Computed values

r2SCAN+U gives Ge₃Ni₁₀O₁₆ (R3̄m) a volume of the unit cell (hexagonal axes) of 855.2 Å³ and a number of formula units Z of 3.
BEEF-vdW predicts that AuLa₃Ni₂ (P4/mmm) has a volume of the unit cell (6 atoms) of 146.8 Å³ and a volume per atom of 24.47 Å³.
r2SCAN meta-GGA predicts that Cu4MgO3 (C2/c) has a volume of the unit cell of 773.8 Å³ and a number of formula units Z of 8.
r2SCAN+U predicts that BiINiO₆ (P312) has a volume of the unit cell (9 atoms) of 116.2 Å³.
r2SCAN meta-GGA predicts that cubic perovskite CsCdF3 (Pm-3m) has a volume of the unit cell of 90.39 Å³ and a number of formula units Z of 1.
DFT (PBEsol) gives ordered Cs₁.₅Na₁.₅H₂F (Amm2) a volume of the unit cell (24 atoms) of 534.9 Å³ and a volume per atom of 22.29 Å³.
SevenNet-0 (machine-learned potential) gives Au₂PtSc (P4/mmm) a volume of the unit cell of 69.72 Å³, a number of formula units Z of 1 and a volume per atom of 17.43 Å³.
r2SCAN+rVV10 gives Cu2SiS3 (Cmc21) a volume of the unit cell of 413.3 Å³, a number of formula units Z of 4 and a volume per atom of 17.22 Å³.
r2SCAN meta-GGA gives Ag₂InMg (Fm3̄m) a volume of the unit cell of 299.5 Å³ and a number of formula units Z of 4.
DFT (PBEsol) predicts that FeO₆Pb₂Sn (P4/mmm) has a volume of the unit cell (Z = 1) of 124.5 Å³.
SevenNet-l3i5 (machine-learned potential) gives Ag₅AlNiRu (Pmm2) a volume of the unit cell of 129.2 Å³, a number of atoms in the cell of 8 and a volume per atom of 16.15 Å³.
r2SCAN meta-GGA gives WAu3 (Fm-3m) a volume of the unit cell (16 atoms) of 271.4 Å³.
rev-vdW-DF2 gives PdCl2 (R-3m) a volume of the unit cell (hexagonal axes) of 187.0 Å³ and a number of formula units Z of 3.
HSE06 hybrid DFT gives Au₂HgScSi₂ (P6̄m2) a volume of the unit cell of 110.0 Å³ and a number of formula units Z of 1.
PET-OMAD-S (machine-learned potential) predicts that rock salt vanadium carbide (Fm3̄m) has a volume of the unit cell (Z = 4) of 69.76 Å³.
r2SCAN+rVV10 predicts that Ag32RhSn7Se32 (Cm) has a volume of the unit cell of 3453 Å³, a number of atoms in the cell of 144 and a volume per atom of 23.98 Å³.
r2SCAN meta-GGA predicts that NaCa2Si3O8(OH) (P-1) has a volume of the unit cell (Z = 2) of 382.7 Å³ and a volume per atom of 11.96 Å³.
DFT (PBEsol) gives AlMo₂W (Fm3̄m) a volume of the unit cell of 242.7 Å³ and a number of formula units Z of 4.
r2SCAN meta-GGA predicts that As₃C₅U₆ (C2/m) has a volume of the unit cell (Z = 2) of 515.5 Å³ and a volume per atom of 18.41 Å³.
r2SCAN meta-GGA predicts that Al₂Hf₃Si₂Zr₂ (P2₁/c) has a volume of the unit cell (Z = 2) of 342.2 Å³.
r2SCAN meta-GGA gives CuRhS₄Sn (P4₁22) a volume of the unit cell of 522.5 Å³, a number of formula units Z of 4 and a volume per atom of 18.66 Å³.
r2SCAN meta-GGA gives AuGaTi (F4̄3m) a volume of the unit cell of 221.5 Å³, a number of atoms in the cell of 12 and a volume per atom of 18.46 Å³.
r2SCAN meta-GGA gives ErVO4 (I41/a) a volume of the unit cell of 275.3 Å³ and a number of atoms in the cell of 24.
r2SCAN meta-GGA predicts that Hf₅N₃Tl₂ (R3̄m) has a volume of the unit cell (hexagonal axes, Z = 3) of 475.2 Å³ and a volume per atom of 15.84 Å³.